Within DFT (r2SCAN), FeSi-type PtGa is found to have a volume of the conventional unit cell (8 atoms) of 119.0 Å³.

Within DFT (LDA), titanium arsenide (P63/mmc, #194) is found to have a conventional cell volume (Z = 4) of 131.4 Å³ and a volume per atom of 16.42 Å³.